Computed values

compound & symmetry & method & result \\
\hline
tetragonal AgCuHgSnS4 & No. 82 & r2SCAN meta-GGA & mean Bader basin volume V_Bader of Ag 22.1 Å3; mean Bader basin volume V_Bader of Cu 14.0 Å3; mean Bader basin volume V_Bader of Hg 24.9 Å3; mean Bader basin volume V_Bader of Sn 19.1 Å3; mean Bader basin volume V_Bader of S 25.8 Å3 \\
pseudobrookite Sc2TiO5 & - & r2SCAN+rVV10 & elastic shear modulus 69 GPa; E 184 GPa \\